Calculated properties

Crystal	Symmetry	Functional	Result
Co3Ni	Pmmn, No. 59	r2SCAN	elastic constant C44 96.4 GPa; elastic constant C55 96.7 GPa; elastic constant C66 103 GPa
GdPdP	P6_3/mmc, No. 194	r2SCAN	minimum palladium–phosphorus bond distance d_min 2.41 Å; minimum gadolinium–phosphorus bond distance d_min 3.07 Å
TiCu5	Cmmm, No. 65	HISS	volume per atom 12.7 Å3/atom
Cu2PdGeSe4	I-42m, No. 121	r2SCAN	average imaginary part of the interband relative permittivity (800–2500 nm) 15